Computed values

DFT-PBEsol run on SiGe (Pmma) finished: conventional cell volume = 85.17 Å³, number of formula units Z = 2, volume per atom = 21.29 Å³
HSE03 run on AgBi3S6 (P-1) finished: cell volume (Z = 1) = 248.0 Å³
DFT-PBEsol run on cubic silver niobate finished: unit cell volume (5 atoms) = 61.52 Å³
r2SCAN+D3(BJ) run on perovskite KMgF3 (Pm-3m) finished: unit cell volume (Z = 1) = 62.32 Å³
DFT-PBEsol run on Cu2MnSiS3Te (Cm) (remark: not the ground state) finished: unit cell volume (16 atoms) = 312.9 Å³
HSE06+D3 run on Ga7AlTe2Se6 (P3m1) finished: volume of the conventional unit cell = 423.3 Å³, number of formula units Z = 1
DFT-r2SCAN run on Nb3ZrN4 (Pm-3m) finished: unit-cell volume = 90.06 Å³, number of formula units Z = 1
r2SCAN+U run on Na2NiMn4Cl13 (P-1) finished: cell volume = 946.4 Å³, number of atoms in the cell = 40
r2SCAN+rVV10 run on Na6Cd2O2(O2)3 (P-6m2) finished: unit cell volume (16 atoms) = 197.8 Å³, volume per atom = 12.36 Å³
DFT-r2SCAN run on Pb2Zn2SeTe3 (Pmmm) finished: volume of the conventional unit cell (8 atoms) = 226.3 Å³
DFT-r2SCAN run on CaCO3 (P63/mmc) finished: unit cell volume = 148.5 Å³, number of atoms in the cell = 10
revPBE run on face-centered cubic titanium finished: cell volume = 71.26 Å³, number of atoms in the cell = 4
r2SCAN+rVV10 run on CoGa2Al6 (P-62m) finished: volume of the unit cell (Z = 1) = 139.7 Å³, volume per atom = 15.52 Å³
DFT-PBEsol run on CsAgSi2 (P42/mmc) finished: cell volume V (Z = 2) = 372.5 Å³, volume per atom = 46.56 Å³
r2SCAN+rVV10 run on Mo2CoNiSi2 (R3m) finished: unit cell volume (hexagonal axes, 18 atoms) = 252.1 Å³, volume per atom = 14.00 Å³
DFT-PBEsol run on Nb6Mn4CoPd (I4/mmm) finished: unit cell volume = 344.0 Å³, number of atoms in the cell = 24, volume per atom = 14.33 Å³
DFT-r2SCAN run on Hf2ZrTa4Nb8 (I4/m) finished: conventional cell volume = 565.2 Å³, number of atoms in the cell = 30
Stillinger-Weber (force field) run on CdHg4Se2STe2 (Cm) finished: volume of the unit cell = 591.8 Å³, number of formula units Z = 2
SevenNet-l3i5 (machine-learned potential) run on YMoGa (P4/nmm) (remark: doubtful: it relaxed to a cell whose proportions differ from the given one's by over 8%) finished: unit cell volume = 124.1 Å³, number of formula units Z = 2, volume per atom = 20.68 Å³
DFT-PBEsol run on Co2AlSi (P4/mmm) finished: cell volume V = 43.43 Å³, number of formula units Z = 1
DFT-r2SCAN run on Fe8Ge (I4/mmm) finished: unit-cell volume (Z = 2) = 218.0 Å³
DFT-r2SCAN run on Ca(OH)F (P21/m) finished: cell volume = 90.72 Å³, number of atoms in the cell = 8
PET-MAD-S 1.6+D3(BJ) (machine-learned potential) run on CsGeSb (P3m1) finished: cell volume V = 106.2 Å³, number of formula units Z = 1
r2SCAN+U run on BaInCrF6 (P3m1) finished: cell volume V = 133.9 Å³, number of atoms in the cell = 9